Calculated properties

Q: What does r²SCAN give for the (2 0 $\bar{1}$) facet of monoclinic Dy$_{2}$O$_{2}$(SO$_{4}$) in C2/c (terminated by 2 O over O, from the bulk band edges) (remark: 4f levels left out)?
A: The E$_{vac}$ − E$_{VBM}$ is 7.1 eV.

Q: What does r²SCAN give for an orthorhombic AgSbO$_{3}$(0 1 0) slab in Cmcm?
A: The E$_{vac}$ − E$_{VBM}$ is 5.0 eV.